DFT results

ThAu₂Al₂ (I4/mmm, no. 139) was studied in r2SCAN, where its bulk modulus equals 120 GPa.

Within r2SCAN+SOC, Ir_Rh in TiRhAl₅ (P4/mmm, no. 123) (substituted fraction x = 1/4) is found to have a density of states within about 0.4 eV of the Fermi level of 0.369 states/eV per atom.

cubic CdS(100) covered by VIr₃(100) was studied in r2SCAN+rVV10, where its shortest distance across equals 2.34 Å and its interface dipole equals -1.14 eV.

Within r2SCAN, Sc3Ni2CuAl3 (P-62m) is found to have a wavelength (dip in reflectance) of 670 nm and a reflectance (dip in reflectance) of 53 %.

Within r2SCAN, BaCaCuGeSi₂ (Fmmm, no. 69) is found to have a volume of 23.4 Å³/atom.

Within r2SCAN + SOC, Ba₈Bi₄OF₂ (I4/mmm, no. 139) (remark: The undoped crystal's own electrons and holes change the coefficient by 10 μV/K or more up to 10¹⁹ per cm³ at 300 K, up to 10¹⁹ at 600 K and up to 10²⁰ at 900 K, and the second set's often at heavier doping and lower temperature too. Those values hang on the gap, and on giving electrons and holes the same relaxation time. r2SCAN usually makes a gap too narrow. HSE06 gives these bands a gap of 0.38 eV) is found to have a undoped Seebeck coefficient (300 K) of 70 μV/K, a undoped Seebeck coefficient (600 K) of 58 μV/K and a undoped Seebeck coefficient (900 K) of 42 μV/K.

Experiment gives unstrained Kr (solid, Fm-3m) an electron mass of 0.5 m_e (from Wannier series of methyl iodide impurity, impurity absorption spectra). Kr (Fm3̄m, no. 225) (+3% (111) biaxial strain) was studied in PBEsol+D3(BJ)+SOC, where its mean electron mass equals 0.54 m_e.

Y2MnCoGe2C (Cm) was studied in r2SCAN, where its mean Bader basin volume (Y) equals 15.0 Å³, its mean Bader basin volume (Mn) equals 12.8 Å³, its mean Bader basin volume (Co) equals 13.8 Å³, its mean Bader basin volume (Ge) equals 22.5 Å³ and its mean Bader basin volume (C) equals 14.2 Å³.